Computed values

CuTa$_{3}$ [Pm$\bar{3}$m]
functional: ADP (force field)
unit cell volume (Z = 1): 66.19 Å³
volume per atom: 16.55 Å³

Sc$_{12}$K$_{2}$Ge$_{3}$PS$_{11}$ [P1]
functional: r²SCAN
volume of the unit cell: 619.4 Å³
number of formula units Z: 1

R8 silicon
functional: r²SCAN
cell volume (hexagonal axes, 24 atoms): 436.3 Å³

churchite-type YPO$_{4}$·2H$_{2}$O
functional: HSE06+D3
cell volume V (48 atoms): 452.2 Å³

CaFe2HfO6 [R32]
functional: MACE-MPA-0 (machine-learned potential)
volume of the conventional unit cell (hexagonal axes, 30 atoms): 341.1 Å³

Cu$_{2}$Ag$_{5}$ [C2/m]
functional: PET-OMat-S (machine-learned potential)
unit-cell volume (14 atoms): 227.0 Å³

B3 zirconium carbide
functional: r²SCAN+rVV10
unit-cell volume: 131.2 Å³
number of atoms in the cell: 8

BiLa$_{3}$Cs$_{2}$Te$_{4}$ [Immm]
functional: r²SCAN+rVV10
unit cell volume: 828.6 Å³
number of atoms in the cell: 20

Ca$_{2}$TeF$_{2}$ [I4/mmm]
functional: r²SCAN
unit cell volume (10 atoms): 195.0 Å³

ordered Ge$_{0.875}$Sn$_{0.125}$ [Cm]
functional: PBEsol
volume of the unit cell: 387.5 Å³
number of atoms in the cell: 16

RhNbF8 [P-1]
functional: r²SCAN+rVV10
unit-cell volume: 1220 Å³
number of atoms in the cell: 80

Mn$_{4}$YBaP$_{4}$ [P4/mmm]
functional: r²SCAN
remark: doubtful
unit cell volume: 166.6 Å³
number of formula units Z: 1
volume per atom: 16.66 Å³